According to MACE-MPA-0 (machine-learned potential), SrCa5Se6 (P-62m) has a unit cell volume of 331.8 Å³ and a number of formula units Z of 1.
At the MACE-MPA-0+D3(BJ) (machine-learned potential) level, ScInO2ClBr (Pmm2) shows a cell volume of 120.3 Å³ and a number of formula units Z of 1.
According to r²SCAN, BaPtWO6 (P312) has a unit cell volume (9 atoms) of 138.4 Å³ and a volume per atom of 15.38 Å³.
At the revTPSS level, InSb (P63/mmc) shows a volume of the unit cell (Z = 2) of 110.9 Å³.